Computed values

BaO$_{8}$Te$_{3}$ [P4$_{2}$/m] by r²SCAN+rVV10 → volume of the unit cell 330.5 Å³, number of atoms in the cell 24, volume per atom 13.77 Å³
PtS$_{5}$SeSn$_{2}$ [P3m1] by PET-OMat-S+D3(BJ) (machine-learned potential) → volume of the unit cell 189.7 Å³, number of atoms in the cell 9, volume per atom 21.07 Å³
InGaAs$_{2}$ (indium gallium arsenide) [R$\bar{3}$m] by DFT (PBEsol) → volume of the unit cell (hexagonal axes) 618.7 Å³, number of formula units Z 6
wurtzite SZn by DFT (PBE) → volume of the unit cell (4 atoms) 80.81 Å³
C14 VBe2 [P63/mmc] by BEEF-vdW → volume of the unit cell (Z = 4) 116.4 Å³
rock-salt CaTe [Fm-3m] by revPBE → volume of the unit cell (Z = 4) 270.1 Å³
CuIn$_{6}$Sb$_{2}$ (copper indium antimonide) [P$\bar{6}$] by r2SCAN meta-GGA → volume of the unit cell (9 atoms) 233.5 Å³
Zr$_{2}$RhCo intermetallic [Cmcm] by BEEF-vdW → volume of the unit cell (Z = 4) 280.7 Å³
Co$_{9}$O$_{10}$ (cobalt oxide) [C2] by r²SCAN+U → volume of the unit cell 468.2 Å³, number of atoms in the cell 38
TaZr$_{3}$N$_{4}$ (tantalum zirconium nitride) [R$\bar{3}$m] by r²SCAN+rVV10 → volume of the unit cell (hexagonal axes) 278.9 Å³, number of formula units Z 3
O$_{2}$Si [R32] by DFT-LDA → volume of the unit cell (hexagonal axes) 429.4 Å³, number of atoms in the cell 27
CdClInO$_{2}$ [P$\bar{3}$m1] by rev-vdW-DF2 → volume of the unit cell (10 atoms) 175.1 Å³